First-principles data

According to AMSET without the carriers' screening of phonons (r²SCAN's bands fitted to HSE06's, with spin-orbit coupling), BaCaSn (Pnma) has a share of polar phonons in the pure crystal's scattering of holes at 600 K of 92 %, a ratio of the best axis's peak power factor with holes at 600 K by AMSET to the worst axis's at that doping of 8.3, a peak power factor with holes at 600 K by AMSET along the best axis of 11.1 μW/(cm K²), a conductivity with 10¹⁹ holes per cm³ at 600 K by AMSET of 12 S/cm and a mobility with 10¹⁹ holes per cm³ at 600 K by AMSET of 7 cm²/(V s).